DFT results

CrFeZnTl [P4mm]
functional: SevenNet-0 (machine-learned potential)
remark: not the ground state
unit cell volume: 60.66 Å³
number of formula units Z: 1

triclinic Zn(OH)2·3H2O [P1, no. 1]
functional: DFT (r2SCAN)
unit cell volume: 106.7 Å³
number of formula units Z: 1
volume per atom: 7.620 Å³

trigonal CaMg2PBi [P3m1, no. 156]
functional: DFT (r2SCAN)
unit cell volume (Z = 1): 128.1 Å³

β-MnO2 [P42/mnm]
functional: DFT (PBEsol)
remark: not the ground state
unit cell volume (Z = 2): 55.70 Å³
volume per atom: 9.283 Å³

monoclinic LiAl(CO3)2 [C2/c, no. 15]
functional: hybrid DFT (HSE06)
unit cell volume (40 atoms): 361.2 Å³

orthorhombic WO3 (tungsten trioxide) [Pbcm, no. 57]
functional: r2SCAN+SOC
unit cell volume (Z = 4): 222.9 Å³
volume per atom: 13.93 Å³

orthorhombic IrCo2GeSi2 [Amm2, no. 38]
functional: DFT (r2SCAN)
remark: doubtful
unit cell volume (Z = 2): 146.1 Å³

tetragonal SrH2 (strontium hydride) [P42/mnm, no. 136]
functional: hybrid DFT (HSE06)
unit cell volume: 119.3 Å³
number of formula units Z: 2

thiourea (CH4N2S) [Pnma, no. 62]
functional: rVV10
unit cell volume (32 atoms): 337.5 Å³
volume per atom: 10.55 Å³

orthorhombic In4SnSb2Se [Fmm2, no. 42]
functional: PET-OMAD-S (machine-learned potential)
unit cell volume (32 atoms): 1071 Å³

orthorhombic Hf2ZrPd3Zn6 [Imm2, no. 44]
functional: DFT (PBEsol)
unit cell volume (24 atoms): 374.4 Å³

monoclinic Cs7KTl4Mn4Br12Cl12 [Cm, no. 8]
functional: r2SCAN+rVV10
unit cell volume: 2554 Å³
number of formula units Z: 2

orthorhombic Ca2C3 [Pnnm, no. 58]
functional: MACE-MPA-0+D3(BJ) (machine-learned potential)
unit cell volume: 162.7 Å³
number of atoms in the cell: 10
volume per atom: 16.27 Å³

hexagonal NiSn [P63/mmc, no. 194]
functional: hybrid DFT (HSE06)
unit cell volume: 67.59 Å³
number of atoms in the cell: 4

HAlO2 [Pmn21]
functional: PBEsol+D3(BJ)
unit cell volume (Z = 2): 55.60 Å³
volume per atom: 6.950 Å³

MnFeAl2 [P4/mmm]
functional: DFT (PBEsol)
unit cell volume: 48.51 Å³
number of atoms in the cell: 4

orthorhombic Cs8Te3 [Pmmm, no. 47]
functional: DFT (r2SCAN)
unit cell volume (Z = 1): 750.9 Å³

orthorhombic TaNb2Cr2Mo [Cmmm, no. 65]
functional: DFT (r2SCAN)
unit cell volume: 185.1 Å³
number of formula units Z: 2

orthorhombic SrNi5B2 [Immm, no. 71]
functional: DFT (r2SCAN)
unit cell volume: 187.7 Å³
number of atoms in the cell: 16

trigonal RuPt2 [P-3m1, no. 164]
functional: DFT (PBEsol)
unit cell volume: 43.38 Å³
number of formula units Z: 1

orthorhombic SnPb3STeSe2 [Pmm2, no. 25]
functional: DFT (PBEsol)
unit cell volume: 230.2 Å³
number of atoms in the cell: 8

rhombohedral Pb3Si2 [R-3m, no. 166]
functional: DFT (r2SCAN)
unit cell volume (hexagonal axes): 965.1 Å³
number of formula units Z: 6
volume per atom: 32.17 Å³

rhombohedral InGaS3 [R3m, no. 160]
functional: optB86b-vdW
unit cell volume (hexagonal axes): 331.9 Å³
number of atoms in the cell: 15

rhombohedral GeScSbS4 [R3m, no. 160]
functional: rev-vdW-DF2
unit cell volume (hexagonal axes, Z = 3): 466.5 Å³

monoclinic RuSiO5 [P2, no. 3]
functional: r2SCAN+rVV10
unit cell volume: 665.8 Å³
number of atoms in the cell: 56

monoclinic C16H19OP [Pc, no. 7]
functional: r2SCAN+rVV10
unit cell volume: 670.4 Å³
number of formula units Z: 2

tetragonal Ac2AgO4 [I4/mmm, no. 139]
functional: DFT (r2SCAN)
unit cell volume: 232.7 Å³
number of formula units Z: 2

tetragonal Mn3FeGa4 [P4/mmm, no. 123]
functional: DFT (r2SCAN)
unit cell volume (Z = 1): 110.3 Å³

tetragonal BaPb3O4 [I4mm, no. 107]
functional: hybrid DFT (HSE06)
unit cell volume: 362.9 Å³
number of atoms in the cell: 16
volume per atom: 22.68 Å³

orthorhombic ScPt [Cmcm, no. 63]
functional: hybrid DFT (HSE06)
unit cell volume: 149.0 Å³
number of atoms in the cell: 8
volume per atom: 18.62 Å³

rhombohedral Zr3NbN4 [R-3m, no. 166]
functional: PET-OMat-S (machine-learned potential)
unit cell volume (hexagonal axes, Z = 3): 284.0 Å³
volume per atom: 11.83 Å³

rhombohedral AsI3 (arsenic triiodide) [R-3, no. 148]
functional: DFT (PBEsol)
remark: it relaxed far from the starting structure
unit cell volume (hexagonal axes): 875.8 Å³
number of atoms in the cell: 24